DFT results

r²SCAN+U gives BiMnGeO5 [C2/c] a VB1–VB2 splitting in the spin channel of the VBM of 0.00 eV. r²SCAN+SOC predicts that AgAuTe [C2/m] (remark: The undoped crystal's own electrons and holes change the coefficient by 10 μV/K or more up to 10²¹ per cm³ at 300 K, up to 10²¹ at 600 K and up to 10²¹ at 900 K, and the second set's often at heavier doping and lower temperature too. Those values hang on the overlap, and on giving electrons and holes the same relaxation time. r2SCAN can close a real gap. HSE06 gives these bands no gap) has a Seebeck coefficient S of the undoped material at room temperature of 8 uV/K, a Seebeck coefficient S of the undoped material at 600 K of 15 uV/K and a Seebeck coefficient S of the undoped material at 900 K of 19 uV/K. r²SCAN+rVV10 gives Sr3Bi2Se6 [R-3m] (at T = 300 K) an upper cut-off frequency enclosing 50% of the integrated spectral thermal conductivity κ(ω) of 44 cm-1 and an upper cut-off frequency enclosing 90% of the integrated spectral thermal conductivity κ(ω) of 127 cm-1. r²SCAN+rVV10 predicts that tetragonal HfO2 (101) on an orthorhombic Al2TiO5 (010) substrate has an ideal work of separation (W_sep) of 1.85 J/m², a shortest nearest-neighbor distance across the interface of 1.83 angstrom and a dipole potential step across the interface of -0.70 eV. r²SCAN+rVV10 predicts that Ba2GeSe4 [P2_1/m] has a mean on-site force constant Φii of Ba of 57 N/m, a mean on-site force constant Φii of Ge of 227 N/m and a mean on-site force constant Φii of Se of 96 N/m. PBEsol+DMFT at 600 K with a fixed double counting gives L10 NiPd [P4/mmm] (double counting: fixed, kelvin: 600) a magnetic-ion share of the DMFT DOS at the gap edge where that share is smaller (0 if gapless or if a wide band sets the gap) of 0.00 %. HSE06, on the structure from r²SCANh, of the electrons alone, at long wavelengths predicts that La2InN3 [C2/c] has a HSE06 refractive index of 2.678 and a Δn (HSE06) of 0.193. r²SCAN+rVV10 predicts that SnSb2Te4 [R-3m] has an energy separation between the two highest valence bands of 0.70 eV.